DFT results

Within GFN1-xTB (tight binding), ZnCdGa4O8 (space group C2/m) (+3.6% shear strain between [001] and [010]) is found to have an energy relative to the unstrained cell of 0.999 meV/atom and a shear stress of 0.777 GPa.